Mn5AuS8 (manganese gold sulfide) (space group #216) by DFT (r2SCAN) -> E_hull 34 meV/atom, cohesive energy per atom 3.89 eV per atom, electronic DOS g(EF) 0.45 per eV per atom, unrenormalized Sommerfeld coefficient γ0 15.0 mJ/(mol K²), theoretical density 4.61 g/cc, ΔEf with SOC -0.800 eV per atom
Ca3V2O7 (calcium vanadium oxide) (space group #139) by PBEsol+DMFT -> electronic heat capacity coefficient 13.96 mJ/(mol K²)
Ba2SrY2Cu2PtO10 (space group #12) by DFT (r2SCAN) -> heat capacity at 50 K and constant volume 74 J/(mol K), heat capacity at 100 K and constant volume 178 J/(mol K), heat capacity at 200 K and constant volume 310 J/(mol K), heat capacity at 298 K and constant volume 371 J/(mol K), heat capacity at 600 K and constant volume 427 J/(mol K), heat capacity at 1000 K and constant volume 441 J/(mol K)
Mg2ZrTi (space group P4mm) by PBEsol+DMFT -> electronic heat capacity coefficient 7.016 mJ/(mol K²)